Calculated properties

According to DFT-r2SCAN, intermetallic Hf$_6$PtAu in Pm$\bar{3}$, No. 200 has a convex hull distance ΔE$_{hull}$ of 64 meV/atom, an E$_{coh}$ of 6.34 eV per atom, a total density of states (TDOS) at E$_F$ of 0.94 per eV per atom, a bare Sommerfeld coefficient of 17.68 mJ/(mol K²), a mass density of 15.35 g/cm^3 and a SOC-corrected formation energy of -0.445 eV per atom.

According to DFT-r2SCAN, intermetallic La$_3$Zn$_2$Ga$_3$ in Cmcm, No. 63 has a convex hull distance ΔE$_{hull}$ of 17 meV/atom, an E$_{coh}$ of 3.53 eV per atom, a total density of states (TDOS) at E$_F$ of 0.26 per eV per atom, a bare Sommerfeld coefficient of 4.88 mJ/(mol K²) and a mass density of 6.59 g/cm^3.

According to DFT-r2SCAN, intermetallic Sc$_4$TiIn$_5$ in P4/mmm, No. 123 has a convex hull distance ΔE$_{hull}$ of 10 meV/atom, an E$_{coh}$ of 3.77 eV per atom, a total density of states (TDOS) at E$_F$ of 0.49 per eV per atom, a bare Sommerfeld coefficient of 11.5 mJ/(mol K²) and a mass density of 6.16 g/cm^3.

According to DFT-r2SCAN, the nickel tin telluride Ni$_3$SnTe$_5$ in P2/m, No. 10 has a convex hull distance ΔE$_{hull}$ of 55 meV/atom, an E$_{coh}$ of 3.36 eV per atom, a total density of states (TDOS) at E$_F$ of 0.55 per eV per atom, a bare Sommerfeld coefficient of 11.61 mJ/(mol K²), a mass density of 7.66 g/cm^3 and a SOC-corrected formation energy of -0.183 eV per atom.

At the DFT-r2SCAN level, intermetallic PaPuGa$_6$ in P$\bar{6}$m2, No. 187 shows a convex hull distance ΔE$_{hull}$ of 0.0 meV/atom, an E$_{coh}$ of 3.77 eV per atom, a total density of states (TDOS) at E$_F$ of 0.56 per eV per atom, a bare Sommerfeld coefficient of 10.56 mJ/(mol K²), a mass density of 9.61 g/cm^3 and a SOC-corrected formation energy of -0.439 eV per atom.

According to DFT-r2SCAN, intermetallic LaSc$_2$Mg$_3$ in P4/mmm, No. 123 has a convex hull distance ΔE$_{hull}$ of 49 meV/atom, an E$_{coh}$ of 2.91 eV per atom, a total density of states (TDOS) at E$_F$ of 0.87 per eV per atom, a bare Sommerfeld coefficient of 12.36 mJ/(mol K²) and a mass density of 3.23 g/cm^3.

According to DFT-r2SCAN, MnPd3Cu2 in P-3m1 has a convex hull distance ΔE$_{hull}$ of 1 meV/atom, an E$_{coh}$ of 4.18 eV per atom, a total density of states (TDOS) at E$_F$ of 0.24 per eV per atom, a bare Sommerfeld coefficient of 3.36 mJ/(mol K²) and a mass density of 10.08 g/cm^3.

At the DFT-r2SCAN level, intermetallic Mg$_3$Au$_2$ in I4/mmm, No. 139 shows a convex hull distance ΔE$_{hull}$ of 47 meV/atom, an E$_{coh}$ of 2.90 eV per atom, a total density of states (TDOS) at E$_F$ of 0.27 per eV per atom, a bare Sommerfeld coefficient of 3.20 mJ/(mol K²), a mass density of 8.51 g/cm^3 and a SOC-corrected formation energy of -0.517 eV per atom.

At the DFT-r2SCAN level, intermetallic Ti$_6$Fe$_7$Al$_{16}$ in Fm$\bar{3}$m, No. 225 shows a convex hull distance ΔE$_{hull}$ of 51 meV/atom, an E$_{coh}$ of 4.41 eV per atom, a total density of states (TDOS) at E$_F$ of 0.46 per eV per atom, a bare Sommerfeld coefficient of 31.6 mJ/(mol K²) and a mass density of 4.42 g/cm^3.

According to DFT-r2SCAN, intermetallic Rh$_4$CuAl$_3$ in R$\bar{3}$m, No. 166 has a convex hull distance ΔE$_{hull}$ of 0.0 meV/atom, an E$_{coh}$ of 5.47 eV per atom, a total density of states (TDOS) at E$_F$ of 0.34 per eV per atom, a bare Sommerfeld coefficient of 6.40 mJ/(mol K²) and a mass density of 8.85 g/cm^3.

At the DFT-r2SCAN level, the lithium lanthanum thorium sulfide LiLa$_2$ThS$_5$ in Cmc2$_1$, No. 36 shows a convex hull distance ΔE$_{hull}$ of 60 meV/atom, an E$_{coh}$ of 5.58 eV per atom, a total density of states (TDOS) at E$_F$ of 0.19 per eV per atom, a bare Sommerfeld coefficient of 3.96 mJ/(mol K²), a mass density of 5.39 g/cm^3 and a SOC-corrected formation energy of -2.229 eV per atom.

According to DFT-r2SCAN, intermetallic Mg$_3$Au$_3$Al$_2$ in P6$_3$/mcm, No. 193 has a convex hull distance ΔE$_{hull}$ of 29 meV/atom, an E$_{coh}$ of 3.34 eV per atom, a total density of states (TDOS) at E$_F$ of 0.30 per eV per atom, a bare Sommerfeld coefficient of 5.76 mJ/(mol K²), a mass density of 8.37 g/cm^3 and a SOC-corrected formation energy of -0.535 eV per atom.

According to DFT-r2SCAN, Pd2SnP in Pnma has a convex hull distance ΔE$_{hull}$ of 86 meV/atom, an E$_{coh}$ of 4.14 eV per atom, a total density of states (TDOS) at E$_F$ of 0.27 per eV per atom, a bare Sommerfeld coefficient of 2.52 mJ/(mol K²), a mass density of 8.47 g/cm^3 and a SOC-corrected formation energy of -0.424 eV per atom.

At the DFT-r2SCAN level, Ba4PuO5 in I4 shows a convex hull distance ΔE$_{hull}$ of 26 meV/atom, an E$_{coh}$ of 5.33 eV per atom, a total density of states (TDOS) at E$_F$ of 0.30 per eV per atom, a bare Sommerfeld coefficient of 7.0 mJ/(mol K²), a mass density of 7.23 g/cm^3 and a SOC-corrected formation energy of -2.769 eV per atom.

At the DFT-r2SCAN level, CGe$_2$Sc$_2$V$_2$ in I4/mmm, No. 139 shows a convex hull distance ΔE$_{hull}$ of 0.0 meV/atom, an E$_{coh}$ of 5.46 eV per atom, a total density of states (TDOS) at E$_F$ of 0.49 per eV per atom, a bare Sommerfeld coefficient of 8.12 mJ/(mol K²) and a mass density of 5.24 g/cm^3.

According to DFT-r2SCAN, intermetallic MgPd$_4$Pt$_2$ in C2/m, No. 12 has a convex hull distance ΔE$_{hull}$ of 36 meV/atom, an E$_{coh}$ of 4.52 eV per atom, a total density of states (TDOS) at E$_F$ of 1.07 per eV per atom, a bare Sommerfeld coefficient of 17.57 mJ/(mol K²), a mass density of 13.2 g/cm^3 and a SOC-corrected formation energy of -0.308 eV per atom.

According to DFT-r2SCAN, GeLa$_7$N$_5$ in Cmcm, No. 63 has a convex hull distance ΔE$_{hull}$ of 8 meV/atom, an E$_{coh}$ of 5.61 eV per atom, a total density of states (TDOS) at E$_F$ of 0.31 per eV per atom, a bare Sommerfeld coefficient of 9.6 mJ/(mol K²) and a mass density of 6.75 g/cm^3.

According to DFT-r2SCAN, Hf6ZnIn5 in Cmmm has a convex hull distance ΔE$_{hull}$ of 23 meV/atom, an E$_{coh}$ of 4.54 eV per atom, a total density of states (TDOS) at E$_F$ of 0.60 per eV per atom, a bare Sommerfeld coefficient of 17.0 mJ/(mol K²), a mass density of 11.4 g/cm^3 and a SOC-corrected formation energy of -0.239 eV per atom.

According to DFT-r2SCAN, the scandium zirconium boride ScZrB$_4$ in Immm, No. 71 has a convex hull distance ΔE$_{hull}$ of 2 meV/atom, an E$_{coh}$ of 6.74 eV per atom, a total density of states (TDOS) at E$_F$ of 0.19 per eV per atom, a bare Sommerfeld coefficient of 2.70 mJ/(mol K²) and a mass density of 4.88 g/cm^3.

At the DFT-r2SCAN level, B$_6$Co$_{21}$Sb$_2$ in Fm$\bar{3}$m, No. 225 shows a convex hull distance ΔE$_{hull}$ of 49 meV/atom, an E$_{coh}$ of 4.96 eV per atom, a total density of states (TDOS) at E$_F$ of 0.88 per eV per atom, a bare Sommerfeld coefficient of 60.0 mJ/(mol K²), a mass density of 8.87 g/cm^3 and a SOC-corrected formation energy of -0.082 eV per atom.

According to DFT-r2SCAN, the scandium cobalt gallium germanide Sc$_3$CoGa$_3$Ge$_2$ in P$\bar{6}$2m, No. 189 has a convex hull distance ΔE$_{hull}$ of 0.0 meV/atom, an E$_{coh}$ of 4.38 eV per atom, a total density of states (TDOS) at E$_F$ of 0.26 per eV per atom, a bare Sommerfeld coefficient of 5.58 mJ/(mol K²) and a mass density of 6.08 g/cm^3.

At the DFT-r2SCAN level, ordered Ba$_{0.1875}$Ca$_{0.8125}$ in Amm2, No. 38 shows a convex hull distance ΔE$_{hull}$ of 24 meV/atom, an E$_{coh}$ of 2.05 eV per atom, a total density of states (TDOS) at E$_F$ of 0.96 per eV per atom, a bare Sommerfeld coefficient of 2.26 mJ/(mol K²) and a mass density of 2.06 g/cm^3.

According to DFT-r2SCAN, intermetallic La$_2$Cu$_7$Ga$_3$ in P2/m, No. 10 has a convex hull distance ΔE$_{hull}$ of 15 meV/atom, an E$_{coh}$ of 3.97 eV per atom, a total density of states (TDOS) at E$_F$ of 0.43 per eV per atom, a bare Sommerfeld coefficient of 12.1 mJ/(mol K²) and a mass density of 7.88 g/cm^3.

At the DFT-r2SCAN level, B2 HfOs shows a convex hull distance ΔE$_{hull}$ of 0.0 meV/atom, an E$_{coh}$ of 8.01 eV per atom, a total density of states (TDOS) at E$_F$ of 0.13 per eV per atom, a bare Sommerfeld coefficient of 0.62 mJ/(mol K²), a mass density of 17.93 g/cm^3 and a SOC-corrected formation energy of -0.779 eV per atom. In the lab, HfOs (Pm-3m) shows a formation enthalpy of -93.4 kJ/mol.